Simulation summary

According to r2SCAN, RhAuCd<sub>2</sub>In<sub>2</sub> (P4/mmm) has a heat of formation of -0.2 eV atom⁻¹.
At the r2SCAN level, a (001)-oriented UAs<sub>2</sub> surface (P4/nmm) (As termination above U) shows a surface energy γ of 0.7 J/m².
At the r2SCAN+rVV10 level, Pm-3m HfIr<sub>3</sub>(110) grown on R-3m Bi<sub>2</sub>Te<sub>3</sub>(0001) shows a minimum atom–atom distance between film and substrate of 2.66 angstrom and an interface dipole (ID) of -0.0657 eV.
At the DD-PBE0 level, LiYI<sub>2</sub>Br<sub>2</sub> (P2/m) shows a calculated bandgap of 4.2 eV.
According to r2SCAN, Au2Al (Pnma) has an average Bader volume per Au atom of 21.5 Å3 and an average Bader volume per Al atom of 6.4 Å3.
At the r2SCAN with spin–orbit coupling level, electron carriers in PbTi<sub>2</sub>O<sub>6</sub> (C2/m) shows a Seebeck coefficient S at T = 900 K and doping concentration 1e+18 cm⁻³ of -639 uV/K, a Seebeck coefficient S at T = 900 K and doping concentration 1e+19 cm⁻³ of -443 uV/K, a Seebeck coefficient S at T = 900 K and doping concentration 1e+20 cm⁻³ of -255 uV/K and a Seebeck coefficient S at T = 900 K and doping concentration 1e+21 cm⁻³ of -102 uV/K.
At the r2SCAN level, Nb<sub>2</sub>WB<sub>2</sub> (P4/mbm) shows a ρ of 10.60 g/cc, an energy above the convex hull of competing phases of -6 meV/atom, an energy of cohesion of 7.33 eV atom⁻¹ and a DOS(E<sub>F</sub>) of 0.25 per eV per atom.
At the r2SCAN with spin–orbit coupling level, SiTe2 (P21/c) (remark: The undoped crystal's own electrons and holes change the coefficient by 10 μV/K or more up to 10¹⁸ per cm³ at 900 K, and the second set's often at heavier doping and lower temperature too. Those values hang on the gap, and on giving electrons and holes the same relaxation time. r2SCAN usually makes a gap too narrow. HSE06 gives these bands a gap of 1.17 eV) shows a ratio of electrical conductivity to relaxation time at 600 K without doping of 0.0015 ×10¹⁸ per Ω m s and a ratio of electrical conductivity to relaxation time at 900 K without doping of 0.042 ×10¹⁸ per Ω m s.